r2SCAN-L run on cubic W3Ir (Pm-3n, cubic) finished: unit cell volume (Z = 2) = 126.1 Å³
SCAN run on KCl finished: unit cell volume (8 atoms) = 243.7 Å³
DFT-r2SCAN run on Mn2CuAs2O8 (P-1) finished: unit cell volume = 164.4 Å³, number of atoms in the cell = 13, volume per atom = 12.64 Å³
r2SCAN+rVV10 run on orthorhombic LaThBeSi3 (Fmmm, orthorhombic) finished: unit cell volume = 961.9 Å³, number of atoms in the cell = 48, volume per atom = 20.04 Å³
PET-MAD-S 1.6 (machine-learned potential) run on Hf4Pd (I4/mmm) finished: unit cell volume (10 atoms) = 206.2 Å³
DFT-r2SCAN run on La4ThSb5 (I4/m) finished: unit cell volume = 691.6 Å³, number of atoms in the cell = 20
DFT-PBEsol run on orthorhombic Sr3C (Cmme, orthorhombic) finished: unit cell volume (16 atoms) = 552.7 Å³
DFT-HSE06 run on hexagonal CoB2 (P63/mmc, hexagonal) finished: unit cell volume = 44.99 Å³, number of formula units Z = 2, volume per atom = 7.498 Å³
DFT-r2SCAN run on monoclinic K2SrHgF8 (P2/m, monoclinic) finished: unit cell volume = 198.4 Å³, number of formula units Z = 1, volume per atom = 16.53 Å³
DFT-PBEsol run on cubic Nb6AlPb (Pm-3, cubic) finished: unit cell volume (8 atoms) = 142.9 Å³, volume per atom = 17.87 Å³
DFT-r2SCAN run on cubic AuZnGa (F-43m, cubic) finished: unit cell volume (Z = 4) = 220.2 Å³, volume per atom = 18.35 Å³
rVV10 run on monoclinic Sn4Te4SSe3 (Cm, monoclinic) finished: unit cell volume (24 atoms) = 697.8 Å³
r2SCANh run on Ba2NH (R-3m) finished: unit cell volume (hexagonal axes) = 287.9 Å³, number of atoms in the cell = 12, volume per atom = 23.99 Å³
PET-OMat-S (machine-learned potential) run on tetragonal Al5PtCo2 (I4/mmm, tetragonal) finished: unit cell volume = 215.0 Å³, number of formula units Z = 2
DFT-PBE run on hexagonal Ge3Sn3N8 (P-6, hexagonal) finished: unit cell volume = 206.0 Å³, number of formula units Z = 1
DFT-PBE run on hexagonal V2Rh3Ge (P63/mmc, hexagonal) finished: unit cell volume (Z = 2) = 176.3 Å³, volume per atom = 14.69 Å³